Calculated properties

## monoclinic Ba2Sn4Bi5 [C2/m, monoclinic]
r2SCAN+rVV10 results
density of electronic states at εF: 0.48 per eV per atom

## MgSc2S3 [Pnma]
r2SCAN meta-GGA results
cell volume per atom: 18 Å3/atom

## monoclinic Ag2AlTi2S6 [C2/m, monoclinic]
r2SCAN meta-GGA results
cell volume per atom: 20 Å3/atom

## hexagonal TiPd6Ge6 [P6/mmm, hexagonal]
PBEsol+SOC results
density of states within about 0.4 eV of the Fermi energy: 0.566 states/eV per atom
maximum spin magnetic moment on a single atom: 0.668 μ_B
maximum absolute site-resolved orbital moment m_orb: 0.039 μ_B

## rhombohedral Rb2UTe3O12 [R-3m, rhombohedral]
r2SCAN meta-GGA results
average Bader charge of Rb: 0.92 e
average Bader charge of U: 2.84 e
average Bader charge of Te: 3.33 e
average Bader charge of O: -1.22 e

## rhombohedral Bi2S2Se [R-3m, rhombohedral]
PET-OMat-S+D3(BJ) (machine-learned potential) results
lowest zone-center optical phonon frequency (negative if imaginary): 42.24 1/cm

## barylite-1O (BaBe2Si2O7), Li_{Be}, under the most favorable growth conditions for the defect
r2SCAN with HSE06 band edges results
formation energy (EF = Eg/2): -0.24 eV

## orthorhombic Na2PbNiF8 [Cmmm, orthorhombic]
r2SCAN+U results
formation enthalpy: -2.5 eV per atom

## orthorhombic MgAl [Pmma, orthorhombic]
r2SCAN meta-GGA results
shortest Mg–Al distance: 2.94 angstrom

## orthorhombic K2MgH3F [Immm, orthorhombic]
r2SCAN+D4 results
εs: 7

## β-(AlxIn1−x)2O3 (x = 0.75)/β-(AlxGa1−x)2O3 (x = 0.375) heterostructure, coherently strained to (001)-oriented β-Ga2O3
a dielectric-dependent hybrid + SOC results
remark: this method failed a lab check: barrier for holes
VBO (β-Al1.5In0.5O3 relative to β-Al0.75Ga1.25O3): -0.196 eV

## trigonal Sc2BO [P-3m1, trigonal]
r2SCAN meta-GGA results
volumetric mass density: 3.95 g/cm^3
formation energy with respect to competing phases: 43 meV/atom
E_coh: 6.20 eV per atom
electronic DOS g(EF): 0.27 per eV per atom